formula & space group & theory & remark & volume [Å^3/atom] \\
\hline
Al4Cu3Ni & P4/mmm & r²SCAN & - & 13 \\
BaFe2As4O14 & C2/c & PBEsol & not the ground state & 14 \\